Calculated properties

compound & symmetry & system & functional & electron mobility μe along the most favorable axis, from full electron–phonon matrix elements [cm²/Vs] & in-plane electron mobility (ab plane) [cm²/Vs] & mobility of electrons along the unique axis c of a uniaxial crystal [cm²/Vs] & product of the electron mobility and the 3/2 power of the relative DOS effective mass [cm²/Vs] & electron transport lifetime τtr [fs] & thermopower magnitude at an electron density of 10¹⁸ cm⁻³ from the same model [uV/K] \\
\hline
Cl1 I3 Pb3 Te1 & P-3m1 & carriers: electrons & PBEsol, with HSE06's band energies & 150 & 150 & 0 & 15 & 11 & 310 \\